hafnium trisulfide [No. 11]; r2SCAN+rVV10; net magnetic moment 0.00 μB per formula unit
SnCrTlS$_4$ [No. 6]; r2SCAN+rVV10; net magnetic moment 0.00 μB per formula unit
KLiPuBr5 [C2/c]; r2SCAN+U; net magnetic moment 5.00 μB per formula unit
VCa$_6$SO$_7$ [No. 216]; GGA-PBEsol (remark: another spin order may be lower); net magnetic moment 1.00 μB per formula unit
lanthanum ferrite [No. 221]; r²SCAN (remark: another spin order may be lower); net magnetic moment 3.65 μB per formula unit
GaCrCo$_2$O$_6$ [No. 146]; HSE (remark: another spin order may be lower); net magnetic moment 3.0 μB per formula unit
Bi3InO6 [Cmc21]; r2SCAN+rVV10; net magnetic moment 0.00 μB per formula unit
Y8Si5 [I4/mcm]; r²SCAN (remark: the magnetic order is undecided); net magnetic moment 1.83 μB per formula unit
Sb(NH3)Cl7 [P1]; r2SCAN+D4; net magnetic moment 0.00 μB per formula unit
cuprous chromite [No. 166]; r2SCAN+U+rVV10; net magnetic moment 0.00 μB per formula unit
Ru63Sb [Fmm2]; r²SCAN; net magnetic moment 0.00 μB per formula unit
Mg$_4$GeSi [No. 166]; r2SCAN+rVV10; net magnetic moment 0.00 μB per formula unit
InMn$_3$N [No. 221]; HSE; net magnetic moment 9.57 μB per formula unit
TiFeN$_2$ [No. 194]; r²SCAN; net magnetic moment 0.00 μB per formula unit
Ni6OsPt8Zn [I4/mmm]; r²SCAN; net magnetic moment 7.10 μB per formula unit
SrSn3S4 [R3m]; r²SCAN; net magnetic moment 0.00 μB per formula unit